Computed values

## crystalline Cr3V on amorphous ZrO2 with 7 O/nm² between them
r2SCAN with HSE06 band edges results
remark: a learned potential made the glass; doubtful
φ_Bp: 3.561 eV

## As2OS2 [P1]
r2SCAN+rVV10 results
K/G: 1.50
longitudinal wave speed c_L: 3.17 km s⁻¹
v_t: 1.88 km s⁻¹
average speed of sound: 2.08 km s⁻¹
Debye temperature: 226 K
κ_ph,min: 0.51 W m-1 K-1

## LaNiAl2 [Cmcm]
r2SCAN meta-GGA results
minimum Ni–Al interatomic distance: 2.44 Å
minimum La–Ni interatomic distance: 3.02 Å

## C14H40N6O16 [P-1]
r2SCAN + spin-orbit coupling results
valence-band spin-splitting energy: 0.00 meV
spin-splitting parameter α of the valence band: 0.00 eV Å
spin-orbit-induced spin splitting in the conduction band: 0.00 meV
k-linear conduction-band spin-splitting coefficient: 0.00 eV Å

## Ta5Ru [C2/m], (100) slab, 4.8 Å film
GGA-PBEsol results
γ_surf: 3.33 J m-2

## Ta2Nb5Pd [I4/mmm]
r2SCAN meta-GGA results
elastic constant C11: 288 GPa
elastic constant C12: 141 GPa
elastic constant C13: 144 GPa
elastic constant C33: 293 GPa
elastic constant C44: 48.7 GPa
elastic constant C66: 46.2 GPa

## ThTe2At2 [C2/m]
r2SCAN+rVV10 results
convex hull distance ΔE_hull: 0.0 meV/atom
volumetric mass density: 7.16 g/cm3
SOC-corrected formation energy: -0.945 eV/atom

## BaZnF4 [Pnma]
r2SCAN meta-GGA results
magnitude of C_Q(Zn): 12.3 MHz
frequency of the uppermost Zn NQR line: 3.27 MHz

## CoAg [R-3m], -0.8% biaxial strain in the (0001) plane
GGA-PBEsol results
net magnetic moment μ: 0.85 μB/atom

## Fe6GeSi [P4/mmm], (100) slab, terminated by Fe3Ge over Fe3Si
r2SCAN meta-GGA results
work function φ: 4.68 eV

## amorphous SiO2/HfO2 with an oxide layer of 50% Sr and 50% Th
r2SCAN meta-GGA results
remark: a learned potential made the glass
gate threshold voltage shift: -0.810 V
thickness gain: 2.85 Å
formation energy per cation from the crystalline oxide: -0.249 eV

## YScZr [I4mm]
optB88-vdW results
N(E) within ~0.2 eV of E_F: 1.519 states/eV per atom
mean Fermi velocity ⟨v_F⟩: 2.371 10⁵ m/s